First-principles data

titanium tantalum carbide TiTa5C4 (C2/m) / DFT-r2SCAN / Vzz at the Ti nucleus 0.34 ×10²¹ V/m² / EFG asymmetry parameter η at the Ti site 1 / unsigned quadrupole coupling constant (QCC) of Ti 2.03 MHz / highest ν_NQR(Ti) 0.388 MHz
Sn3(PO4)2 (C2/c) / DFT-r2SCAN / Vzz at the P nucleus 1.30 ×10²¹ V/m² / EFG asymmetry parameter η at the P site 0.80
CrPd4Cu3 (P4/mmm) / DFT-r2SCAN / Vzz at the Cr nucleus 1.31 ×10²¹ V/m² / EFG asymmetry parameter η at the Cr site 0.03 / unsigned quadrupole coupling constant (QCC) of Cr 4.75 MHz / highest ν_NQR(Cr) 2.38 MHz / Vzz at the Pd nucleus -3.23 ×10²¹ V/m² / EFG asymmetry parameter η at the Pd site 0.43
SrSnF4 (P4/mmm) / DFT-r2SCAN / Vzz at the Sr nucleus -0.28 ×10²¹ V/m² / EFG asymmetry parameter η at the Sr site 0.00 / unsigned quadrupole coupling constant (QCC) of Sr 2.08 MHz / highest ν_NQR(Sr) 0.347 MHz / Vzz at the Sn nucleus 0.45 ×10²¹ V/m² / EFG asymmetry parameter η at the Sn site 0.00
lanthanum manganese oxide LaMnO3 (C2/c) / r2SCAN+U / Vzz at the La nucleus -10.4 ×10²¹ V/m² / EFG asymmetry parameter η at the La site 0.69 / unsigned quadrupole coupling constant (QCC) of La 51.6 MHz / highest ν_NQR(La) 10.5 MHz / Vzz at the Mn nucleus 0.81 ×10²¹ V/m² / EFG asymmetry parameter η at the Mn site 0.98
lithium lanthanum beryllium hydride LiLaBe2H8 (P-3) / DFT-r2SCAN / Vzz at the Li nucleus -0.05 ×10²¹ V/m² / EFG asymmetry parameter η at the Li site 0.00 / unsigned quadrupole coupling constant (QCC) of Li 0.048 MHz / highest ν_NQR(Li) 0.024 MHz / Vzz at the La nucleus -10.1 ×10²¹ V/m² / EFG asymmetry parameter η at the La site 0.00
Sr2ScGaO5 (Cmc21) / DFT-r2SCAN / Vzz at the Sc nucleus 2.72 ×10²¹ V/m² / EFG asymmetry parameter η at the Sc site 0.67 / unsigned quadrupole coupling constant (QCC) of Sc 14.5 MHz / highest ν_NQR(Sc) 2.95 MHz / Vzz at the Ga nucleus 6.60 ×10²¹ V/m² / EFG asymmetry parameter η at the Ga site 0.59
titanium mercury cadmium nitride Ti4HgCdN2 (P-6m2) / DFT-r2SCAN / Vzz at the Cd nucleus -17.6 ×10²¹ V/m² / EFG asymmetry parameter η at the Cd site 0.00 / Vzz at the N nucleus -0.27 ×10²¹ V/m² / EFG asymmetry parameter η at the N site 0.00 / unsigned quadrupole coupling constant (QCC) of N 0.131 MHz / highest ν_NQR(N) 0.098 MHz
VPtGe (P21/m) / DFT-r2SCAN / Vzz at the V nucleus -0.53 ×10²¹ V/m² / EFG asymmetry parameter η at the V site 0.52 / unsigned quadrupole coupling constant (QCC) of V 0.668 MHz / highest ν_NQR(V) 0.139 MHz / Vzz at the Ge nucleus -8.09 ×10²¹ V/m² / EFG asymmetry parameter η at the Ge site 0.33
K2BO2(OH) (Pnma) / DFT-r2SCAN / Vzz at the H nucleus 2.35 ×10²¹ V/m² / EFG asymmetry parameter η at the H site 0.05 / unsigned quadrupole coupling constant (QCC) of H 0.162 MHz / highest ν_NQR(H) 0.124 MHz / Vzz at the B nucleus 2.51 ×10²¹ V/m² / EFG asymmetry parameter η at the B site 0.68
Ag2Au6Zn intermetallic (P42/mnm) / DFT-r2SCAN / Vzz at the Ag nucleus -2.62 ×10²¹ V/m² / EFG asymmetry parameter η at the Ag site 0.45 / Vzz at the Zn nucleus 1.61 ×10²¹ V/m² / EFG asymmetry parameter η at the Zn site 0.88 / unsigned quadrupole coupling constant (QCC) of Zn 4.74 MHz / highest ν_NQR(Zn) 1.28 MHz
hafnium titanium niobium nitride HfTi2NbN4 (P2/m) / DFT-r2SCAN / Vzz at the Hf nucleus -3.45 ×10²¹ V/m² / EFG asymmetry parameter η at the Hf site 0.84 / unsigned quadrupole coupling constant (QCC) of Hf 281 MHz / highest ν_NQR(Hf) 55.7 MHz / Vzz at the Nb nucleus 1.00 ×10²¹ V/m² / EFG asymmetry parameter η at the Nb site 0.52
iron titanium telluride FeTiTe3 (P21/m) / r2SCAN+rVV10 / Vzz at the Fe nucleus -3.18 ×10²¹ V/m² / EFG asymmetry parameter η at the Fe site 0.80 / Vzz at the Ti nucleus -2.92 ×10²¹ V/m² / EFG asymmetry parameter η at the Ti site 0.51 / unsigned quadrupole coupling constant (QCC) of Ti 17.4 MHz / highest ν_NQR(Ti) 3.63 MHz
potassium thallium neptunium bromide KTl2NpBr6 (P21/c) / r2SCAN+U / Vzz at the K nucleus 0.70 ×10²¹ V/m² / EFG asymmetry parameter η at the K site 0.64 / unsigned quadrupole coupling constant (QCC) of K 1.02 MHz / highest ν_NQR(K) 0.543 MHz / Vzz at the Tl nucleus 5.72 ×10²¹ V/m² / EFG asymmetry parameter η at the Tl site 0.43
barium manganese selenide BaMnSe2 (P21/c) / r2SCAN+rVV10 / Vzz at the Ba nucleus 4.70 ×10²¹ V/m² / EFG asymmetry parameter η at the Ba site 0.36 / unsigned quadrupole coupling constant (QCC) of Ba 26.8 MHz / highest ν_NQR(Ba) 13.7 MHz / Vzz at the Mn nucleus 3.48 ×10²¹ V/m² / EFG asymmetry parameter η at the Mn site 0.88
La8Mg2Zn (C2/m) / DFT-r2SCAN / Vzz at the Mg nucleus 0.15 ×10²¹ V/m² / EFG asymmetry parameter η at the Mg site 0.82 / unsigned quadrupole coupling constant (QCC) of Mg 0.713 MHz / highest ν_NQR(Mg) 0.194 MHz / Vzz at the Zn nucleus 0.88 ×10²¹ V/m² / EFG asymmetry parameter η at the Zn site 0.49
YMgAlSe4 (Imma) / r2SCAN+rVV10 / Vzz at the Al nucleus -0.70 ×10²¹ V/m² / EFG asymmetry parameter η at the Al site 0.72 / unsigned quadrupole coupling constant (QCC) of Al 2.47 MHz / highest ν_NQR(Al) 0.684 MHz
strontium manganese nitride Sr5MnN5 (C2/m) / DFT-r2SCAN / Vzz at the Mn nucleus 3.79 ×10²¹ V/m² / EFG asymmetry parameter η at the Mn site 0.85 / unsigned quadrupole coupling constant (QCC) of Mn 30.3 MHz / highest ν_NQR(Mn) 8.19 MHz
FeGaTeO6 (P-31c) / r2SCAN+U / Vzz at the Fe nucleus -0.55 ×10²¹ V/m² / EFG asymmetry parameter η at the Fe site 0.00 / Vzz at the Ga nucleus 2.26 ×10²¹ V/m² / EFG asymmetry parameter η at the Ga site 0.00 / unsigned quadrupole coupling constant (QCC) of Ga 9.34 MHz / highest ν_NQR(Ga) 4.67 MHz
La12Co6Au intermetallic (Im-3) / DFT-r2SCAN / Vzz at the La nucleus -8.81 ×10²¹ V/m² / EFG asymmetry parameter η at the La site 0.46 / unsigned quadrupole coupling constant (QCC) of La 43.9 MHz / highest ν_NQR(La) 9.20 MHz / Vzz at the Co nucleus -3.21 ×10²¹ V/m² / EFG asymmetry parameter η at the Co site 0.22
Sr2Ca2Pt3 intermetallic (R-3m) / DFT-r2SCAN / Vzz at the Sr nucleus -2.97 ×10²¹ V/m² / EFG asymmetry parameter η at the Sr site 0.00 / unsigned quadrupole coupling constant (QCC) of Sr 21.9 MHz / highest ν_NQR(Sr) 3.65 MHz / Vzz at the Ca nucleus 1.80 ×10²¹ V/m² / EFG asymmetry parameter η at the Ca site 0.00
Cs2GeP4O13 (P-1) / DFT-r2SCAN / Vzz at the Ge nucleus 2.37 ×10²¹ V/m² / EFG asymmetry parameter η at the Ge site 0.50 / unsigned quadrupole coupling constant (QCC) of Ge 11.2 MHz / highest ν_NQR(Ge) 1.83 MHz
sodium gallium chromium fluoride Na2GaCrF8 (Cmmm) / r2SCAN+U / Vzz at the Na nucleus -1.03 ×10²¹ V/m² / EFG asymmetry parameter η at the Na site 0.69 / unsigned quadrupole coupling constant (QCC) of Na 2.59 MHz / highest ν_NQR(Na) 1.39 MHz / Vzz at the Ga nucleus -10.2 ×10²¹ V/m² / EFG asymmetry parameter η at the Ga site 0.64
Li5Sn2 intermetallic (R-3m) / DFT-r2SCAN / Vzz at the Sn nucleus 11.5 ×10²¹ V/m² / EFG asymmetry parameter η at the Sn site 0.00
TaNb14Ga intermetallic (P4/mmm) / DFT-r2SCAN / Vzz at the Ga nucleus -0.24 ×10²¹ V/m² / EFG asymmetry parameter η at the Ga site 0.00 / unsigned quadrupole coupling constant (QCC) of Ga 1.01 MHz / highest ν_NQR(Ga) 0.503 MHz
francium zinc fluoride Fr3ZnF6 (Fm-3m) / DFT-r2SCAN / Vzz at the F nucleus 11.3 ×10²¹ V/m² / EFG asymmetry parameter η at the F site 0.00
Ta3SeIBr6 (P3m1) / r2SCAN+rVV10 / Vzz at the Ta nucleus -22.7 ×10²¹ V/m² / EFG asymmetry parameter η at the Ta site 0.09 / unsigned quadrupole coupling constant (QCC) of Ta 1737 MHz / highest ν_NQR(Ta) 372 MHz / Vzz at the Se nucleus -0.36 ×10²¹ V/m² / EFG asymmetry parameter η at the Se site 0.00
magnesium platinum niobium oxide MgPtNbO6 (P42nm) / DFT-r2SCAN / Vzz at the Mg nucleus 0.59 ×10²¹ V/m² / EFG asymmetry parameter η at the Mg site 0.42 / unsigned quadrupole coupling constant (QCC) of Mg 2.86 MHz / highest ν_NQR(Mg) 0.829 MHz / Vzz at the Nb nucleus 3.58 ×10²¹ V/m² / EFG asymmetry parameter η at the Nb site 0.39
calcium iron oxide Ca2Fe3O8 (P-1) / r2SCAN+U / Vzz at the Ca nucleus -2.53 ×10²¹ V/m² / EFG asymmetry parameter η at the Ca site 0.12 / unsigned quadrupole coupling constant (QCC) of Ca 2.50 MHz / highest ν_NQR(Ca) 0.535 MHz
K2InCl4F (P4/mmm) / r2SCAN+rVV10 / Vzz at the F nucleus 11.9 ×10²¹ V/m² / EFG asymmetry parameter η at the F site 0.00
SrYBi2 intermetallic (R-3m) / r2SCAN+rVV10 / Vzz at the Sr nucleus -0.59 ×10²¹ V/m² / EFG asymmetry parameter η at the Sr site 0.00 / unsigned quadrupole coupling constant (QCC) of Sr 4.38 MHz / highest ν_NQR(Sr) 0.730 MHz / Vzz at the Y nucleus -0.24 ×10²¹ V/m² / EFG asymmetry parameter η at the Y site 0.00
YFe2AlC (Cmcm) / DFT-r2SCAN / Vzz at the Y nucleus 4.53 ×10²¹ V/m² / EFG asymmetry parameter η at the Y site 0.00 / Vzz at the Fe nucleus 3.52 ×10²¹ V/m² / EFG asymmetry parameter η at the Fe site 0.78 / Vzz at the Al nucleus -2.29 ×10²¹ V/m² / EFG asymmetry parameter η at the Al site 0.83